Calculated properties

When Al₆Hf₂Ge (space group No. 12) is calculated with r2SCAN, the volume is 17 Å³ per atom.

We ran r2SCAN on Fe7Ir (space group P4/mmm) and found that its volume is 12 Å³ per atom.

When AgMo2O2(PO4)(P2O7) (space group P21/c) is calculated with r²SCAN+U shifted to the HSE06 gap, the refractive index at long wavelengths is 1.88, the electronic permittivity is 3.53, the refractive index at 589 nm is 1.93, the birefringence at long wavelengths is 0.100, the birefringence at 589 nm is 0.115 and the Abbe number is 19.

When Sn₄GaPd₃Y₂ (space group No. 115) is calculated with r2SCAN, the nearest neighbours (Pd–Sn) is 2.56 Å, the nearest neighbours (Ga–Sn) is 2.71 Å and the nearest neighbours (Y–Sn) is 3.28 Å.

When ZnGa2Se4 (space group P-42m) is calculated with r²SCAN + SOC, the undoped Seebeck coefficient with scattering by density of states (900 K) is -859 μV/K.

When BiS₂ (space group No. 12) (uniaxially strained by +1.6% along [001]) is calculated with r²SCAN+rVV10, the hole mass (harmonic mean over directions) is 0.319 m_e.

When Na2MgSiO4 (space group Pc) is calculated with r2SCAN, the elastic constant (C46) is 0.1 GPa.

When amorphous Hf91Si9 oxide is calculated with r²SCAN+rVV10 (remark: a learned potential made the glass), the electronic dielectric constant is 4.19 and the static dielectric constant is 19.0.

When Pd3Ag3Au2 (space group Immm) is calculated with r2SCAN (remark: metallic, and in good metals electrons carry most of the heat), the bulk over shear modulus is 3.39, the longitudinal sound speed is 3.90 km/s, the transverse sound speed is 1.79 km/s, the mean sound speed is 2.02 km/s, the Debye temperature is 237 K and the minimum lattice thermal conductivity is 0.65 W/(m K).

When Ga₄Zn₃CuLa₂ (space group No. 115) is calculated with r2SCAN, the energy of formation is -0.5 eV per atom.

When a neutral O vacancy in Mg2VO3(PO4) (space group Cm) (site 2a at 0.52 0 0.53, O-rich) is calculated with r2SCAN, the unrelaxed formation energy is 5.51 eV and the change of net moment is 0.0 μB.

When C₂H₈ClN₅O (space group No. 2) (uniaxially strained by -3% along [001]) is calculated with r²SCAN+D4, the calculated band gap is 4.7 eV.